## Li4Ag4Au (I4/mmm)
r²SCAN results
ħω_p (intraband, unscreened): 5.24 eV
minimum unscreened plasma energy over polarizations: 5.05 eV
energy of the lowest plasmon mode: 8.02 eV
Q_LSP (−ε′/ε″) at 633 nm: 2.9
total solar absorptance of an opaque surface: 17 %
daylight transmission at 10 nm thickness: 47 %

## Sr-Ru-Ni compound SrRuNi (Imma)
SevenNet-0 (machine-learned potential) results
remark: without LO-TO splitting
ω_max(Γ): 196 cm-1

## strontium copper tin antimonide (Sr2Cu4SnSb3) (P-4m2)
r²SCAN results
imaginary part of the dielectric constant due to interband transitions at 3 eV: 17
imaginary part of the dielectric constant due to interband transitions at 5 eV: 6.5

## Sr3Lu/amorphous SiO2
r2SCAN with HSE06 band edges results
remark: a learned potential made the glass; doubtful
p-type Schottky barrier: 6.275 eV

## C2H5KN3O3PS2 (P-1), free holes
r2SCAN + SOC results
remark: The holes are so heavy that they may hop rather than move in bands, which the calculation assumes
Seebeck coefficient at 600 K and a carrier concentration of 1e+18 cm⁻³: 747 uV/K
Seebeck coefficient at 600 K and a carrier concentration of 1e+19 cm⁻³: 549 uV/K
Seebeck coefficient at 600 K and a carrier concentration of 1e+20 cm⁻³: 350 uV/K
Seebeck coefficient at 600 K and a carrier concentration of 1e+21 cm⁻³: 146 uV/K

## copper vanadium oxide (Cu3VO6) (Cmc21)
r2SCAN+U results
formation energy per atom: -1.23 eV/atom

## AlInS2Se (Cc)
TASK results
electron band mass: 0.42 m0

## thallium barium chromium chloride (TlBaCrCl6) (P-31c)
r2SCAN+U+rVV10 results
net magnetization: 0.33 μ_B/atom

## copper zinc rhodium oxide (CuZnRhO4) (Imma)
r²SCAN results
remark: may be too low, without LO-TO splitting
high-frequency edge of the phonon DOS: 645 cm-1

## gadolinium yttrium oxide (GdY15O24) (C2), (001) surface plane, outermost layer YO2, subsurface O, 2 Y, O, YO2, YO3 and GdY, from the bulk band edges
r²SCAN results
surface electron affinity (EA): 0.69 eV

## O2Rb6Se (P31m)
r2SCAN+rVV10 results
one-dimensional rms displacement of Rb atoms at 0 K: 0.056 Å
one-dimensional rms displacement of O atoms at 0 K: 0.076 Å
one-dimensional rms displacement of Se atoms at 0 K: 0.054 Å

## Ni16TiSi15O48 (P1)
r2SCAN+U results
volume: 10.8 Å³ per atom

## Y2Te (C2/m)
r2SCAN+rVV10 results
V_zz(Te): 9.21 ×10²¹ V/m²

## K3HCl2 (P-3m1)
r2SCAN+rVV10 results
m*_DOS (electrons): 0.49 m0
effective density of states in the conduction band at room temperature: 8.6e+18 cm^-3
splitting between the lowest and second-lowest conduction bands: 1.40 eV
effective mass (holes): 6.1 m0
valence-band density-of-states effective mass: 11 m0
effective density of states in the valence band at room temperature: 8.9e+20 cm^-3

## ThCr2Si2-type Co2Se2Tl (I4/mmm)
r²SCAN results
m*_DOS (electrons): 2.1 m0
effective density of states in the conduction band at room temperature: 7.8e+19 cm^-3
CB1–CB2 separation within the CBM spin channel: 0.10 eV
effective mass (holes): 1.3 m0
valence-band density-of-states effective mass: 2.0 m0
effective density of states in the valence band at room temperature: 6.9e+19 cm^-3

## cadmium beryllium selenide (CdBe2Se3) (Fdd2), Be(i) defect, under the most favorable growth conditions for the defect
r2SCAN with HSE06 band edges results
defect formation energy ΔH_D,q (q = +2, E_F = E_V): -0.61 eV
defect formation energy ΔH_D,q (q = +1, E_F = E_V): 1.78 eV
defect formation energy ΔH_D,q (q = 0, E_F = E_V): 4.24 eV
defect formation energy ΔH_D,q (q = -1, E_F = E_V): 6.79 eV
defect formation energy ΔH_D,q (q = -2, E_F = E_V): 9.50 eV
defect formation energy ΔH_D,q (q = -3, E_F = E_V): 13.42 eV

## Hg2Mg2Se3Te (C2)
HSEsol results
optical permittivity ε_opt: 6.54
minimum optical phonon frequency at q = 0: 30 cm-1
ω_max(Γ) with LO–TO splitting: 311 cm-1

## nickel aluminum silicide (Ni3AlSi) (C2/m)
r²SCAN results
resistivity × MFP, worst axis: 15.9 ×10⁻¹⁶ Ω m²

## F3O2Tc2 (C2/c)
HSE06 results
calculated smallest direct gap: 1.19 eV

## Ba2H3NO6 (P-62m)
r²SCAN results
electron occupation of the 5p subshell per barium atom: 5.9
centroid of the occupied Ba 5p PDOS (E_VBM = 0): -9.98 eV
electron occupation of the 2p subshell per nitrogen atom: 1.8
centroid of the occupied N 2p PDOS (E_VBM = 0): -8.34 eV
electron occupation of the 1s subshell per hydrogen atom: 0.3
centroid of the occupied H 1s PDOS (E_VBM = 0): -4.22 eV

## C2LaLiN4 (P21/m)
r²SCAN results
formation energy per atom: -0.88 eV/atom

## magnesium nickel tungsten oxide (MgNiW2O8) (P1)
r2SCAN+U results
bulk modulus: 129 GPa

## TlCuF3 (Pm-3m)
sX-LDA results
calculated VBM–CBM gap: 0.00 eV

## strontium lanthanum oxide (Sr2La2O5) (Cmcm), (001) surface plane
r²SCAN results
surface energy γ: 0.82 J/m^2